{"formula": "W (100) (Im3̄m)/CaPtO₃ (011) (Cmcm) interface", "xc": "r²SCAN+rVV10", "shortest distance across [Å]": 1.88, "interface dipole [eV]": -1.14}
{"formula": "IrO₂ (100) (P4₂/mnm)/Cu₃VS₄ (110) (P4̄3m) interface", "xc": "r²SCAN+rVV10", "shortest distance across [Å]": 1.91, "interface dipole [eV]": 1.57}